{"formula": "Mn2AgK3Br8", "sg": "P-3m1", "xc": "r2SCAN+U+rVV10", "number of electrons in occupied 3p states per K atom": 6.0, "occupied K 3p band centre relative to the VBM [eV]": -13.22, "number of electrons in occupied 4d states per Ag atom": 9.9, "occupied Ag 4d band centre relative to the VBM [eV]": -2.35, "number of electrons in occupied 3d states per Mn atom": 5.2, "occupied Mn 3d band centre relative to the VBM [eV]": -3.37}
{"formula": "Y4PdZn", "sg": "F-43m", "xc": "DFT-r2SCAN", "number of electrons in occupied 4d states per Y atom": 2.1, "E_F-referenced center of mass of the occupied Y 4d partial DOS [eV]": -1.36, "number of electrons in occupied 4d states per Pd atom": 9.2, "E_F-referenced center of mass of the occupied Pd 4d partial DOS [eV]": -3.74, "number of electrons in occupied 3d states per Zn atom": 9.9, "E_F-referenced center of mass of the occupied Zn 3d partial DOS [eV]": -6.89}
{"formula": "AuInS", "sg": "P21/c", "xc": "DFT-r2SCAN", "number of electrons in occupied 5d states per Au atom": 9.5, "occupied Au 5d band centre relative to the VBM [eV]": -3.76, "number of electrons in occupied 5s states per In atom": 1.2, "occupied In 5s band centre relative to the VBM [eV]": -5.07, "number of electrons in occupied 5p states per In atom": 1.7, "number of electrons in occupied 3p states per S atom": 4.7}
{"formula": "RhPdLiO4", "sg": "Imma", "xc": "DFT-r2SCAN", "number of electrons in occupied 4d states per Pd atom": 7.9, "occupied Pd 4d band centre relative to the VBM [eV]": -4.57, "number of electrons in occupied 4d states per Rh atom": 7.2, "occupied Rh 4d band centre relative to the VBM [eV]": -2.39, "number of electrons in occupied 2p states per O atom": 4.9, "occupied O 2p band centre relative to the VBM [eV]": -4.45}
{"formula": "Al8Cr4Pr", "sg": "I4/mmm", "xc": "DFT-r2SCAN", "number of electrons in occupied 5d states per Pr atom": 2.5, "E_F-referenced center of mass of the occupied Pr 5d partial DOS [eV]": -2.48, "number of electrons in occupied 3d states per Cr atom": 5.1, "E_F-referenced center of mass of the occupied Cr 3d partial DOS [eV]": -2.44, "number of electrons in occupied 3p states per Al atom": 2.2, "E_F-referenced center of mass of the occupied Al 3p partial DOS [eV]": -3.56}
{"formula": "Zn5Pd", "sg": "Cmmm", "xc": "DFT-r2SCAN", "number of electrons in occupied 4d states per Pd atom": 9.6, "E_F-referenced center of mass of the occupied Pd 4d partial DOS [eV]": -3.68, "number of electrons in occupied 3d states per Zn atom": 10, "E_F-referenced center of mass of the occupied Zn 3d partial DOS [eV]": -7.94}
{"formula": "Zn4NaAs3", "sg": "R-3m", "xc": "DFT-r2SCAN", "number of electrons in occupied 3d states per Zn atom": 10, "occupied Zn 3d band centre relative to the VBM [eV]": -7.57, "number of electrons in occupied 4s states per As atom": 1.8, "occupied As 4s band centre relative to the VBM [eV]": -11.17, "number of electrons in occupied 4p states per As atom": 4.7, "occupied As 4p band centre relative to the VBM [eV]": -2.99}
{"formula": "IrScAcO6", "sg": "P312", "xc": "DFT-r2SCAN", "number of electrons in occupied 5d states per Ir atom": 6.0, "occupied Ir 5d band centre relative to the VBM [eV]": -4.98, "number of electrons in occupied 2p states per O atom": 4.8, "occupied O 2p band centre relative to the VBM [eV]": -2.70}
{"formula": "BiPt2Pd4", "sg": "C2/m", "xc": "DFT-r2SCAN", "number of electrons in occupied 6p states per Bi atom": 3.0, "E_F-referenced center of mass of the occupied Bi 6p partial DOS [eV]": -4.61}
{"formula": "GaPtO4", "sg": "I4_1md", "xc": "DFT-r2SCAN", "number of electrons in occupied 2p states per O atom": 4.8, "E_F-referenced center of mass of the occupied O 2p partial DOS [eV]": -3.50}
{"formula": "Ba2RuPdGa6", "sg": "R-3m", "xc": "DFT-r2SCAN", "number of electrons in occupied 5p states per Ba atom": 5.9, "E_F-referenced center of mass of the occupied Ba 5p partial DOS [eV]": -13.91, "number of electrons in occupied 4d states per Ru atom": 7.6, "E_F-referenced center of mass of the occupied Ru 4d partial DOS [eV]": -2.52, "number of electrons in occupied 4d states per Pd atom": 9.3, "E_F-referenced center of mass of the occupied Pd 4d partial DOS [eV]": -3.73}
{"formula": "Y6AsP2Te3", "sg": "C2/m", "xc": "r2SCAN+rVV10", "number of electrons in occupied 4d states per Y atom": 2.1, "number of electrons in occupied 4s states per As atom": 1.5, "E_F-referenced center of mass of the occupied As 4s partial DOS [eV]": -11.40, "number of electrons in occupied 4p states per As atom": 3.9, "E_F-referenced center of mass of the occupied As 4p partial DOS [eV]": -3.26, "number of electrons in occupied 3p states per P atom": 4.0}
{"formula": "Ga2IrCr", "sg": "Fm-3m", "xc": "DFT-r2SCAN", "number of electrons in occupied 3d states per Cr atom": 5.1, "E_F-referenced center of mass of the occupied Cr 3d partial DOS [eV]": -2.70, "number of electrons in occupied 5d states per Ir atom": 8.1, "E_F-referenced center of mass of the occupied Ir 5d partial DOS [eV]": -3.57, "number of electrons in occupied 4s states per Ga atom": 1.0, "E_F-referenced center of mass of the occupied Ga 4s partial DOS [eV]": -8.19}
{"formula": "BiRh2BaSb", "sg": "P2_1/m", "xc": "DFT-r2SCAN", "number of electrons in occupied 6p states per Bi atom": 3.4, "E_F-referenced center of mass of the occupied Bi 6p partial DOS [eV]": -3.16, "number of electrons in occupied 5s states per Sb atom": 1.6, "E_F-referenced center of mass of the occupied Sb 5s partial DOS [eV]": -9.90, "number of electrons in occupied 5p states per Sb atom": 3.6, "E_F-referenced center of mass of the occupied Sb 5p partial DOS [eV]": -3.51}
{"formula": "Zn4Ag4Ca3", "sg": "C2/m", "xc": "DFT-r2SCAN", "number of electrons in occupied 4d states per Ag atom": 9.9, "E_F-referenced center of mass of the occupied Ag 4d partial DOS [eV]": -5.20, "number of electrons in occupied 3d states per Zn atom": 10, "E_F-referenced center of mass of the occupied Zn 3d partial DOS [eV]": -7.48}
{"formula": "SnNb2Ta", "sg": "Ama2", "xc": "DFT-r2SCAN", "number of electrons in occupied 5d states per Ta atom": 4.0, "E_F-referenced center of mass of the occupied Ta 5d partial DOS [eV]": -1.82, "number of electrons in occupied 4d states per Nb atom": 4.3, "E_F-referenced center of mass of the occupied Nb 4d partial DOS [eV]": -1.79, "number of electrons in occupied 5s states per Sn atom": 1.2, "E_F-referenced center of mass of the occupied Sn 5s partial DOS [eV]": -8.40}
{"formula": "AgCuFeF6", "sg": "C2/c", "xc": "r2SCAN+U", "number of electrons in occupied 4d states per Ag atom": 9.9, "occupied Ag 4d band centre relative to the VBM [eV]": -0.67, "number of electrons in occupied 3d states per Cu atom": 9.1, "occupied Cu 3d band centre relative to the VBM [eV]": -4.18, "number of electrons in occupied 3d states per Fe atom": 5.5, "occupied Fe 3d band centre relative to the VBM [eV]": -6.97}
{"formula": "Pt4Ge2Bi3", "sg": "C2/m", "xc": "DFT-r2SCAN", "number of electrons in occupied 6s states per Bi atom": 1.9, "E_F-referenced center of mass of the occupied Bi 6s partial DOS [eV]": -10.80, "number of electrons in occupied 6p states per Bi atom": 2.9, "E_F-referenced center of mass of the occupied Bi 6p partial DOS [eV]": -3.22}
{"formula": "Y3Sc7Rh4", "sg": "C2/m", "xc": "DFT-r2SCAN", "number of electrons in occupied 4d states per Y atom": 2.0, "E_F-referenced center of mass of the occupied Y 4d partial DOS [eV]": -1.80, "number of electrons in occupied 3d states per Sc atom": 1.8, "E_F-referenced center of mass of the occupied Sc 3d partial DOS [eV]": -1.64, "number of electrons in occupied 4d states per Rh atom": 8.5, "E_F-referenced center of mass of the occupied Rh 4d partial DOS [eV]": -2.77}
{"formula": "InLa2LiS5", "sg": "Cmc2_1", "xc": "DFT-r2SCAN", "number of electrons in occupied 3p states per S atom": 4.8, "occupied S 3p band centre relative to the VBM [eV]": -1.94}
{"formula": "Fe4OF7", "sg": "Cc", "xc": "r2SCAN+U", "number of electrons in occupied 3d states per Fe atom": 6.0, "occupied Fe 3d band centre relative to the VBM [eV]": -4.23, "number of electrons in occupied 2p states per O atom": 5.1, "occupied O 2p band centre relative to the VBM [eV]": -3.53, "number of electrons in occupied 2p states per F atom": 5.7, "occupied F 2p band centre relative to the VBM [eV]": -5.76}
{"formula": "CdAg2Cs2Cl6", "sg": "R-3m", "xc": "r2SCAN+rVV10", "number of electrons in occupied 3p states per Cl atom": 5.7, "occupied Cl 3p band centre relative to the VBM [eV]": -2.02}
{"formula": "PtRh2Mg5", "sg": "Pbam", "xc": "DFT-r2SCAN", "number of electrons in occupied 4d states per Rh atom": 9.0, "E_F-referenced center of mass of the occupied Rh 4d partial DOS [eV]": -2.10, "number of electrons in occupied 5d states per Pt atom": 9.5, "E_F-referenced center of mass of the occupied Pt 5d partial DOS [eV]": -3.64}
{"formula": "Al6IrCa", "sg": "P4/mmm", "xc": "DFT-r2SCAN", "number of electrons in occupied 5d states per Ir atom": 8.3, "E_F-referenced center of mass of the occupied Ir 5d partial DOS [eV]": -3.20, "number of electrons in occupied 3p states per Al atom": 2.3, "E_F-referenced center of mass of the occupied Al 3p partial DOS [eV]": -3.21}